ZnTe (100) (F-43m) on top of AgIn5Se8 (001) (P-42m)
functional: r2SCAN+rVV10
work of separation: 0.71 J/m²
shortest distance across: 2.55 Å
interface dipole: 0.43 eV